DFT results

Q: What does PET-MAD, by thermodynamic integration give for calcium copper phosphide (Ca4Cu7P5) (R3m)?
A: The uMLIP-predicted melting point is 1520 K, the heat of fusion by a universal potential is 342 kJ/mol and the ΔV/V on melting (uMLIP) is 10.1 %.

Task: estimate the PET-MAD, by thermodynamic integration result for intermetallic Zr5CuSn3 (P63/mcm).
Answer: uMLIP-predicted melting point 2080 K, heat of fusion by a universal potential 342.0 kJ/mol and ΔV/V on melting (uMLIP) 7.0 %

Q: What does PET-OMat, by thermodynamic integration give for LuNi2Si2 (I4/mmm)?
A: The uMLIP-predicted melting point is 1752 K, the heat of fusion by a universal potential is 165.5 kJ/mol and the ΔV/V on melting (uMLIP) is 7.4 %.

Task: estimate the PET-OMAD, by thermodynamic integration result for zirconium lead boride (Zr5Pb3B) (P63/mcm).
Answer: uMLIP-predicted melting point 2093 K, heat of fusion by a universal potential 346.5 kJ/mol and ΔV/V on melting (uMLIP) 9.5 %

Task: estimate the PET-MAD, by thermodynamic integration result for intermetallic Sc5Sn3 (P63/mcm).
Answer: uMLIP-predicted melting point 2210 K, heat of fusion by a universal potential 266.4 kJ/mol and ΔV/V on melting (uMLIP) 6.1 %
Experiment gives it a melting point of 1800 °C (DTA).